{"formula": "RhIrBi6", "sg": "C2/m", "xc": "r²SCAN+rVV10", "formation energy relative to the convex hull [meV atom⁻¹]": 0.0, "E_coh per atom [eV/atom]": 3.70, "N(E_F) [per eV per atom]": 0.05, "band value of the electronic specific heat coefficient [mJ/(mol K²)]": 0.88, "mass per unit volume [g/cc]": 11.38, "heat of formation with spin-orbit effects included [eV/atom]": -0.050}
{"formula": "Y5RhIn4", "sg": "P4/mmm", "xc": "r²SCAN", "formation energy relative to the convex hull [meV atom⁻¹]": 44, "E_coh per atom [eV/atom]": 4.23, "N(E_F) [per eV per atom]": 0.45, "band value of the electronic specific heat coefficient [mJ/(mol K²)]": 10.7, "mass per unit volume [g/cc]": 6.64}
{"formula": "La2NiRhZn4", "sg": "Amm2", "xc": "r²SCAN", "formation energy relative to the convex hull [meV atom⁻¹]": 12, "E_coh per atom [eV/atom]": 3.48, "N(E_F) [per eV per atom]": 0.48, "band value of the electronic specific heat coefficient [mJ/(mol K²)]": 9.04, "mass per unit volume [g/cc]": 7.65}
{"formula": "LiScPdIn", "sg": "F-43m", "xc": "r²SCAN", "formation energy relative to the convex hull [meV atom⁻¹]": 0.0, "E_coh per atom [eV/atom]": 3.71, "N(E_F) [per eV per atom]": 0.71, "band value of the electronic specific heat coefficient [mJ/(mol K²)]": 6.64, "mass per unit volume [g/cc]": 6.50}
{"formula": "Zr2GeTe", "sg": "R3m", "xc": "r²SCAN", "formation energy relative to the convex hull [meV atom⁻¹]": 24, "E_coh per atom [eV/atom]": 5.35, "N(E_F) [per eV per atom]": 0.10, "band value of the electronic specific heat coefficient [mJ/(mol K²)]": 0.96, "mass per unit volume [g/cc]": 7.01, "heat of formation with spin-orbit effects included [eV/atom]": -0.964}
{"formula": "Nb3Ru4Cu", "sg": "I4/mmm", "xc": "r²SCAN", "formation energy relative to the convex hull [meV atom⁻¹]": 0.0, "E_coh per atom [eV/atom]": 6.32, "N(E_F) [per eV per atom]": 0.26, "band value of the electronic specific heat coefficient [mJ/(mol K²)]": 4.88, "mass per unit volume [g/cc]": 10.32}
{"formula": "La3CoBi", "sg": "I4/mcm", "xc": "r²SCAN+rVV10", "formation energy relative to the convex hull [meV atom⁻¹]": 53, "E_coh per atom [eV/atom]": 4.58, "N(E_F) [per eV per atom]": 0.55, "band value of the electronic specific heat coefficient [mJ/(mol K²)]": 6.50, "mass per unit volume [g/cc]": 7.64, "heat of formation with spin-orbit effects included [eV/atom]": -0.516}
{"formula": "Ti5VRu6", "sg": "Immm", "xc": "r²SCAN", "formation energy relative to the convex hull [meV atom⁻¹]": 8, "E_coh per atom [eV/atom]": 6.23, "N(E_F) [per eV per atom]": 0.32, "band value of the electronic specific heat coefficient [mJ/(mol K²)]": 9.1, "mass per unit volume [g/cc]": 8.73}
{"formula": "La8Ni2Ru", "sg": "C2/m", "xc": "r²SCAN", "formation energy relative to the convex hull [meV atom⁻¹]": 84, "E_coh per atom [eV/atom]": 4.42, "N(E_F) [per eV per atom]": 0.97, "band value of the electronic specific heat coefficient [mJ/(mol K²)]": 25.2, "mass per unit volume [g/cc]": 6.18}
{"formula": "YNi4Ga", "sg": "P-6m2", "xc": "r²SCAN", "formation energy relative to the convex hull [meV atom⁻¹]": 42, "E_coh per atom [eV/atom]": 4.69, "N(E_F) [per eV per atom]": 0.64, "band value of the electronic specific heat coefficient [mJ/(mol K²)]": 9.12, "mass per unit volume [g/cc]": 7.85}
{"formula": "YbCr2Si2", "sg": "I4/mmm", "xc": "r²SCAN", "formation energy relative to the convex hull [meV atom⁻¹]": 0.0, "E_coh per atom [eV/atom]": 4.12, "N(E_F) [per eV per atom]": 0.98, "band value of the electronic specific heat coefficient [mJ/(mol K²)]": 11.55, "mass per unit volume [g/cc]": 6.54, "heat of formation with spin-orbit effects included [eV/atom]": -0.467}
{"formula": "Zr7S12", "sg": "P-1", "xc": "r²SCAN", "formation energy relative to the convex hull [meV atom⁻¹]": 10, "E_coh per atom [eV/atom]": 5.79, "N(E_F) [per eV per atom]": 0.34, "band value of the electronic specific heat coefficient [mJ/(mol K²)]": 15.2, "mass per unit volume [g/cc]": 4.05}
{"formula": "CeMnGe", "sg": "P4/nmm", "xc": "r²SCAN", "formation energy relative to the convex hull [meV atom⁻¹]": 0.0, "E_coh per atom [eV/atom]": 4.34, "N(E_F) [per eV per atom]": 0.32, "band value of the electronic specific heat coefficient [mJ/(mol K²)]": 2.28, "mass per unit volume [g/cc]": 6.77}
{"formula": "CaPd5Sn3", "sg": "Cmcm", "xc": "r²SCAN", "formation energy relative to the convex hull [meV atom⁻¹]": 84, "E_coh per atom [eV/atom]": 4.16, "N(E_F) [per eV per atom]": 0.40, "band value of the electronic specific heat coefficient [mJ/(mol K²)]": 8.55, "mass per unit volume [g/cc]": 8.22, "heat of formation with spin-orbit effects included [eV/atom]": -0.555}
{"formula": "ScRuRhGa", "sg": "Pmmm", "xc": "r²SCAN", "formation energy relative to the convex hull [meV atom⁻¹]": 0.0, "E_coh per atom [eV/atom]": 5.44, "N(E_F) [per eV per atom]": 0.40, "band value of the electronic specific heat coefficient [mJ/(mol K²)]": 3.76, "mass per unit volume [g/cc]": 8.98}
{"formula": "ZrPtIn", "sg": "P-62c", "xc": "r²SCAN", "formation energy relative to the convex hull [meV atom⁻¹]": 0.0, "E_coh per atom [eV/atom]": 5.52, "N(E_F) [per eV per atom]": 0.35, "band value of the electronic specific heat coefficient [mJ/(mol K²)]": 2.49, "mass per unit volume [g/cc]": 11.38, "heat of formation with spin-orbit effects included [eV/atom]": -0.928}
{"formula": "Li3CmSb2", "sg": "P-3m1", "xc": "r²SCAN", "formation energy relative to the convex hull [meV atom⁻¹]": 0.0, "E_coh per atom [eV/atom]": 3.19, "N(E_F) [per eV per atom]": 0.03, "band value of the electronic specific heat coefficient [×10⁻⁴ k_B/K per atom]": 0.08, "mass per unit volume [g/cc]": 6.45, "net magnetic moment [μB per formula unit]": 7}
{"formula": "MnRu4Al3", "sg": "P4/mmm", "xc": "r²SCAN", "formation energy relative to the convex hull [meV atom⁻¹]": 0.0, "E_coh per atom [eV/atom]": 5.51, "N(E_F) [per eV per atom]": 0.54, "band value of the electronic specific heat coefficient [mJ/(mol K²)]": 10.16, "mass per unit volume [g/cc]": 8.50}
{"formula": "Hf3Pd12Au", "sg": "P4/mmm", "xc": "r²SCAN", "formation energy relative to the convex hull [meV atom⁻¹]": 0.0, "E_coh per atom [eV/atom]": 5.19, "N(E_F) [per eV per atom]": 0.24, "band value of the electronic specific heat coefficient [mJ/(mol K²)]": 9.1, "mass per unit volume [g/cc]": 13.24, "heat of formation with spin-orbit effects included [eV/atom]": -0.709}
{"formula": "Ag5Te6", "sg": "C2/m", "xc": "r²SCAN+rVV10", "formation energy relative to the convex hull [meV atom⁻¹]": 93, "E_coh per atom [eV/atom]": 2.77, "N(E_F) [per eV per atom]": 0.56, "band value of the electronic specific heat coefficient [mJ/(mol K²)]": 14.6, "mass per unit volume [g/cc]": 7.62, "heat of formation with spin-orbit effects included [eV/atom]": 0.031}
{"formula": "Y8P3Te4S", "sg": "R-3m", "xc": "r²SCAN+rVV10", "formation energy relative to the convex hull [meV atom⁻¹]": 14, "E_coh per atom [eV/atom]": 5.52, "N(E_F) [per eV per atom]": 0.32, "band value of the electronic specific heat coefficient [mJ/(mol K²)]": 12.2, "mass per unit volume [g/cc]": 5.49, "heat of formation with spin-orbit effects included [eV/atom]": -1.856}
{"formula": "CaY2Sn2", "sg": "P4/mbm", "xc": "r²SCAN", "formation energy relative to the convex hull [meV atom⁻¹]": 87, "E_coh per atom [eV/atom]": 4.13, "N(E_F) [per eV per atom]": 0.39, "band value of the electronic specific heat coefficient [mJ/(mol K²)]": 4.60, "mass per unit volume [g/cc]": 5.22, "heat of formation with spin-orbit effects included [eV/atom]": -0.765}
{"formula": "Dy3Ag4Sn4", "sg": "Immm", "xc": "r²SCAN", "remark": "4f levels left out", "formation energy relative to the convex hull [meV atom⁻¹]": 9, "N(E_F) [per eV per atom]": 0.21, "band value of the electronic specific heat coefficient [mJ/(mol K²)]": 5.3, "mass per unit volume [g/cc]": 9.13, "heat of formation with spin-orbit effects included [eV/atom]": -0.535}
{"formula": "MnNi4Ir", "sg": "Cmmm", "xc": "r²SCAN", "formation energy relative to the convex hull [meV atom⁻¹]": 50, "E_coh per atom [eV/atom]": 4.93, "N(E_F) [per eV per atom]": 0.78, "band value of the electronic specific heat coefficient [mJ/(mol K²)]": 11.10, "mass per unit volume [g/cc]": 11.44, "heat of formation with spin-orbit effects included [eV/atom]": -0.108}
{"formula": "PdCu5Au6", "sg": "Immm", "xc": "r²SCAN", "formation energy relative to the convex hull [meV atom⁻¹]": 6, "E_coh per atom [eV/atom]": 3.75, "N(E_F) [per eV per atom]": 0.28, "band value of the electronic specific heat coefficient [mJ/(mol K²)]": 7.9, "mass per unit volume [g/cc]": 14.99, "heat of formation with spin-orbit effects included [eV/atom]": -0.087}
{"formula": "Ti2PdIn", "sg": "P4/mmm", "xc": "r²SCAN", "formation energy relative to the convex hull [meV atom⁻¹]": 25, "E_coh per atom [eV/atom]": 4.37, "N(E_F) [per eV per atom]": 0.49, "band value of the electronic specific heat coefficient [mJ/(mol K²)]": 4.60, "mass per unit volume [g/cc]": 7.58}
{"formula": "YHfCu6", "sg": "Pmm2", "xc": "r²SCAN", "formation energy relative to the convex hull [meV atom⁻¹]": 64, "E_coh per atom [eV/atom]": 4.36, "N(E_F) [per eV per atom]": 0.52, "band value of the electronic specific heat coefficient [mJ/(mol K²)]": 9.76, "mass per unit volume [g/cc]": 8.98, "heat of formation with spin-orbit effects included [eV/atom]": -0.133}
{"formula": "Ba2YZn6", "sg": "P6/mmm", "xc": "r²SCAN", "formation energy relative to the convex hull [meV atom⁻¹]": 116, "E_coh per atom [eV/atom]": 2.09, "N(E_F) [per eV per atom]": 0.80, "band value of the electronic specific heat coefficient [mJ/(mol K²)]": 17.01, "mass per unit volume [g/cc]": 5.61}
{"formula": "LaBeGe2", "sg": "Cmcm", "xc": "r²SCAN", "formation energy relative to the convex hull [meV atom⁻¹]": 18, "E_coh per atom [eV/atom]": 4.44, "N(E_F) [per eV per atom]": 0.31, "band value of the electronic specific heat coefficient [mJ/(mol K²)]": 2.92, "mass per unit volume [g/cc]": 6.27}
{"formula": "Rb2UNp2Te6", "sg": "C2/m", "xc": "r²SCAN+rVV10", "formation energy relative to the convex hull [meV atom⁻¹]": 32, "E_coh per atom [eV/atom]": 4.25, "N(E_F) [per eV per atom]": 0.09, "band value of the electronic specific heat coefficient [mJ/(mol K²)]": 2.2, "mass per unit volume [g/cc]": 6.06, "heat of formation with spin-orbit effects included [eV/atom]": -1.257}
{"formula": "ordered LaIr2Sb1.5As0.5", "sg": "P-4m2", "xc": "r²SCAN", "formation energy relative to the convex hull [meV atom⁻¹]": 42, "E_coh per atom [eV/atom]": 5.46, "N(E_F) [per eV per atom]": 0.52, "band value of the electronic specific heat coefficient [mJ/(mol K²)]": 6.20, "mass per unit volume [g/cc]": 11.71, "heat of formation with spin-orbit effects included [eV/atom]": -0.759}
{"formula": "Ca2Fe3B5", "sg": "C2", "xc": "r²SCAN", "formation energy relative to the convex hull [meV atom⁻¹]": 130, "E_coh per atom [eV/atom]": 5.09, "N(E_F) [per eV per atom]": 0.22, "band value of the electronic specific heat coefficient [mJ/(mol K²)]": 5.1, "mass per unit volume [g/cc]": 4.15}